According to DFT (r2SCAN), SrAl2S4 (P4/nbm) has a net magnetic moment per formula unit of 0.00 μB.

According to DFT (r2SCAN), Y8CoAl3 (P6_3mc) has a net moment of 0.00 μB per formula unit.

According to WC, RuPtCuAl (F-43m) (remark: doubtful: the smearing may have much effect on the result) has a net magnetic moment of 0.00 μB/formula unit.

At the r2SCAN+rVV10 level, MgGa2Sb2Te (Imm2) shows a magnetic moment of 0.00 μB per formula unit.

According to DFT (LDA), V3Te4 (C2/m) (remark: other calculations of this phase find no net moment) has a net moment of 2.03 μB per formula unit.

At the r2SCAN+rVV10 level, NiPt2CuGe4 (P2/m) shows a total spin moment of 0.00 μB per formula unit.

At the DFT-PBE level, Ni7Cu (P-6m2) shows a total spin moment per formula unit of 4.03 μB.

At the DFT (r2SCAN) level, LaNiSn (Pnma) shows a magnetic moment per formula unit of 0.00 μB.

At the DFT (r2SCAN) level, Fe2ReO6 (P42/mnm) shows a magnetic moment of 0.00 μB/formula unit.

At the DFT-PBE level, CuF3 (P6_322) shows a total magnetic moment of 0.00 μB/formula unit.

At the DFT (LDA) level, Mo3IrO8 (R-3) (remark: another spin order may be lower) shows a net magnetic moment of 3.12 μB per formula unit.

At the DFT (r2SCAN) level, Cu2WTe4 (I-42m) shows a total spin moment of 0.00 μB per formula unit.